Computed values

r2SCAN+rVV10 run on Na3Bi (Fm-3m) finished: Na root mean square displacement (1D RMSD) at 0 K = 0.085 Å, Bi root mean square displacement (1D RMSD) at 0 K = 0.042 Å
r2SCAN+rVV10 run on Bi2MgSn (I-42d) finished: Mg root mean square displacement (1D RMSD) at 0 K = 0.067 Å, Sn root mean square displacement (1D RMSD) at 0 K = 0.044 Å, Bi root mean square displacement (1D RMSD) at 0 K = 0.042 Å
r2SCAN run on S4SiTe4V4 (F-43m) finished: V root mean square displacement (1D RMSD) at 0 K = 0.045 Å, Si root mean square displacement (1D RMSD) at 0 K = 0.048 Å, Te root mean square displacement (1D RMSD) at 0 K = 0.037 Å, S root mean square displacement (1D RMSD) at 0 K = 0.052 Å
r2SCAN+rVV10 run on AlAs2In (R3m) finished: In root mean square displacement (1D RMSD) at 0 K = 0.041 Å, Al root mean square displacement (1D RMSD) at 0 K = 0.053 Å, As root mean square displacement (1D RMSD) at 0 K = 0.042 Å
r2SCAN+rVV10 run on BaCa3Te4 (P63/mmc) finished: Ba root mean square displacement (1D RMSD) at 0 K = 0.040 Å, Ca root mean square displacement (1D RMSD) at 0 K = 0.055 Å, Te root mean square displacement (1D RMSD) at 0 K = 0.041 Å
r2SCAN+rVV10 run on NaRb3S6Th2 (C2/m) finished: Rb root mean square displacement (1D RMSD) at 0 K = 0.052 Å, Na root mean square displacement (1D RMSD) at 0 K = 0.076 Å, Th root mean square displacement (1D RMSD) at 0 K = 0.031 Å, S root mean square displacement (1D RMSD) at 0 K = 0.055 Å
r2SCAN run on B2Fe (Pnma) finished: Fe root mean square displacement (1D RMSD) at 0 K = 0.031 Å, B root mean square displacement (1D RMSD) at 0 K = 0.055 Å
r2SCAN+U run on CaCo3O12V4 (P1) finished: Ca root mean square displacement (1D RMSD) at 0 K = 0.051 Å, Co root mean square displacement (1D RMSD) at 0 K = 0.049 Å, V root mean square displacement (1D RMSD) at 0 K = 0.037 Å, O root mean square displacement (1D RMSD) at 0 K = 0.055 Å